Calculated properties

Calculations on Sn₄GaZnCo₆ (P6/mmm, #191) with PET-OMat-S (machine-learned potential) yield a lowest optical phonon at the zone centre (negative if imaginary) of 53.56 cm⁻¹.
Calculations on Cu2ZnSnS3Se (P1) (-1% uniaxial strain along [010]) with DFT (PBEsol) yield a lowest optical phonon at the zone centre (negative if imaginary) of 69.76 cm⁻¹.
Calculations on CaAuInGa (C2/m) with PET-OMat-S (machine-learned potential) yield a lowest optical phonon at the zone centre (negative if imaginary) of 57.06 cm⁻¹.
Calculations on AcSCl (F4̄3m, #216) (ε_biax = -0.5% in the (111) plane) with BEEF-vdW yield a lowest optical phonon at the zone centre (negative if imaginary) of 142.8 cm⁻¹.
Calculations on AlGa₂InO₆ (R3̄, #148) (2.5 GPa) with DFT (PBEsol) yield a lowest optical phonon at the zone centre (negative if imaginary) of 114.2 cm⁻¹, a mean lattice thermal conductivity at 300 K of 7.945 W/(m K), a lattice thermal conductivity across the c axis at 300 K of 8.402 W/(m K) and a mean lattice thermal conductivity at 300 K with a single isotope of each element of 7.961 W/(m K).
Calculations on ZnAgAu₂ (P4/mmm, #123) (9 GPa) with BLYP (remark: doubtful: it relaxed to a cell whose proportions differ from the given one's by over 8%) yield a lowest optical phonon at the zone centre (negative if imaginary) of 75.75 cm⁻¹.
Calculations on PdPtRuV (Pmmm, #47) (using the TaRuPtPd cell parameters) with DFT (r2SCAN) yield a lowest optical phonon at the zone centre (negative if imaginary) of -109.1 cm⁻¹.
Calculations on chalcopyrite CdGeP2 (I-42d) (-2% biaxial strain in the (110) plane) with DFT (r2SCAN) yield a lowest optical phonon at the zone centre (negative if imaginary) of 62.10 cm⁻¹.